TASK predicts that BeBaPH (No. 156) has a hole mass (harmonic mean over directions) of 2.586 m_e.
r²SCAN+D3(BJ) predicts that CaAt2 (P-3m1) (+3% biaxial strain in the (0001) plane) has a hole mass (harmonic mean over directions) of 0.547 m_e, an energy relative to the unstrained cell of 7.336 meV/atom and a mean in-plane stress, positive in tension of 0.881 GPa.